According to r²SCAN, PdSe (P42/mmc) has a unit-cell volume (4 atoms) of 87.50 Å³.